Computed values

| Compound | Symmetry | Functional | Result |
|---|---|---|---|
| Ca4Te3Se | Cmmm | r2SCAN+rVV10 | electron mass (along c) 0.37 m_e; electron mass (along a) 0.37 m_e; electron mass (along b) 0.42 m_e |
| LaAcN2 | R-3m | r2SCAN | electron mass (in the ab plane) 0.28 m_e; electron mass (along c) 0.27 m_e |
| CsNiTiOF5 | Imma | r2SCAN+U | electron mass (along a) 0.69 m_e; electron mass (along c) 26 m_e |
| Cu4Gd4K2S9 | C2/m | r2SCAN | electron mass (along b) 0.37 m_e; electron mass (along a) 1.2 m_e |
| K4(CO3)2·3H2O | C2/c | r2SCAN+rVV10 | electron mass (at 12° from c) 0.58 m_e; electron mass (at 12° from the normal to the bc plane) 0.65 m_e; electron mass (along b) 0.80 m_e |
| In2CuAgTe4 | I-4 | r2SCAN+rVV10 | electron mass (in the ab plane) 0.064 m_e; electron mass (along c) 0.070 m_e |
| UMgCl6 | C2/m | r2SCAN+rVV10 | electron mass (at 6° from a) 6.2 m_e; electron mass (at 6° from the normal to the ab plane) 24 m_e |
| RbHSO4 | P21/c | r2SCAN | electron mass (along b) 0.51 m_e; electron mass (at 5° from [101]) 0.54 m_e; electron mass (at 7° from [10−1]) 0.55 m_e |
| C12H9Cl5FeN3P3 | P21/m | r2SCAN+rVV10 | electron mass (at 4° from a) 2.7 m_e; electron mass (along b) 11 m_e; electron mass (at 4° from the normal to the ab plane) 17 m_e |
| VCa2O3 | Immm | r2SCAN+U | electron mass (along a) 0.97 m_e; electron mass (along c) 1.1 m_e; electron mass (along b) 2.2 m_e |
| TaAlSr2O6 | P4/mmm | r2SCAN | electron mass (in the ab plane) 0.30 m_e |
| TlHBr2 | I4/mcm | r2SCAN+rVV10 | electron mass (in the ab plane) 0.35 m_e; electron mass (along c) 0.25 m_e |